Computed values

crystal & symmetry & system & functional & remark & mean electron effective mass [electron masses] \\
\hline
BPSe4 & I222 & - & r²SCAN+rVV10 & - & 0.81 \\
KGeH & P21/m & - & r²SCAN+rVV10 & - & 0.18 \\
Fr2TlNbO4 & I-4 & - & r²SCAN & - & 0.62 \\
ScAl2B28 & P1 & - & r²SCAN & - & 0.80 \\
CeYPdSe3 & Cmcm & - & r²SCAN & - & 2.20 \\
Cs2TiP2 & Ibam & - & r²SCAN+rVV10 & - & 1.10 \\
PtP2S6 & R3 & - & r²SCAN+rVV10 & - & 1.50 \\
AgBO2 & I-42d & - & TASK & - & 0.48 \\
elpasolite Cs2KGaF6 & - & ε_[001] = +2%, uniaxial & HSE & - & 0.47 \\
Ag5CrCl8 & Cmmm & - & r²SCAN+U & - & 37.00 \\
C6H8N2O2 & P21/c & +1.2% biaxial strain in the (001) plane & optB88-vdW & doubtful: the cell may not be fully relaxed & 2.75 \\
PbPtO4 & I41md & - & r²SCAN-L & doubtful & 0.34 \\